Ag1 O4 Pd1 Rb3 (space group C2/m, #12) | r²SCAN | unit cell volume (Z = 4) 701.3 Å³
Ta1 W2 (space group I4/mmm, #139) | PBE+SOC | unit cell volume 99.73 Å³ | number of formula units Z 2
rutile-type ZrO2 (space group P42/mnm) | rigid-ion Morse (force field) | unit cell volume (Z = 2) 76.77 Å³
AuAl (space group Cmmm) | GGA-PBEsol | unit cell volume (4 atoms) 65.68 Å³
Na3AgCl3Br (space group Pm-3m) | vdW-DF-cx | unit cell volume (8 atoms) 185.2 Å³
Ga2 In3 Te5 (space group I4/mmm, #139) | PET-OMAD-S (machine-learned potential) | unit cell volume (20 atoms) 545.9 Å³
Al6 Au1 Co1 (space group P-6m2, #187) | GGA-PBEsol | unit cell volume (8 atoms) 125.3 Å³
In2 P2 Sr1 (space group P63/mmc, #194) | r²SCAN+rVV10 | unit cell volume 260.6 Å³ | number of formula units Z 2
I2 La2 Os1 (space group R-3m, #166) | GGA-PBE | unit cell volume (hexagonal axes, 15 atoms) 571.6 Å³
O2 Pb1 Te1 Ti1 (space group P4mm, #99) | GGA-PBEsol | unit cell volume (5 atoms) 95.49 Å³
Al1 O1 Ti2 (space group P63/mmc, #194) | GGA-PBEsol | unit cell volume (Z = 2) 101.1 Å³
Fe1 I3 (space group C2/m, #12) | r²SCAN+rVV10 | unit cell volume (16 atoms) 555.5 Å³
Ag1 Ga1 O5 Y2 (space group P-6m2, #187) | r²SCAN | unit cell volume 127.9 Å³ | number of formula units Z 1
TiWVC2 (space group R3m) | r²SCAN | unit cell volume (hexagonal axes, 15 atoms) 167.0 Å³
O4 Ti1 Zr1 (space group R-3m, #166) | LDA | unit cell volume (hexagonal axes) 175.8 Å³ | number of atoms in the cell 18 | volume per atom 9.766 Å³
Ni3 O24 P6 Sn2 Ti1 (space group R3, #146) | r²SCAN+U | unit cell volume (hexagonal axes) 1305 Å³ | number of atoms in the cell 108
Cu3 La1 S3 (space group R-3, #148) | r²SCAN | unit cell volume (hexagonal axes) 790.4 Å³ | number of formula units Z 6
Ni1 Sb1 Se4 (space group P2/m, #10) | r²SCAN+rVV10 | unit cell volume 137.2 Å³ | number of formula units Z 1 | volume per atom 22.86 Å³
Mg1 P1 Sb3 Si2 Zn1 (space group P1, #1) | GGA-PBEsol | unit cell volume 207.5 Å³ | number of atoms in the cell 8
Co1 Fe2 Sn1 (space group F-43m, #216) | r²SCAN | unit cell volume 213.0 Å³ | number of atoms in the cell 16
C5H5NO3SZn (space group P21/c, #14) | r²SCAN+rVV10 | unit cell volume 670.1 Å³ | number of atoms in the cell 64
In1 Ni9 Sb2 (space group P-3m1, #164) | GGA-PBEsol | unit cell volume (Z = 1) 148.9 Å³
Ni2 Ta5 Ti1 (space group P-4m2, #115) | EAM (force field) | unit cell volume (Z = 1) 131.8 Å³
Ca1 Ni2 O4 (space group Cmcm, #63) | r²SCAN | unit cell volume 274.7 Å³ | number of formula units Z 4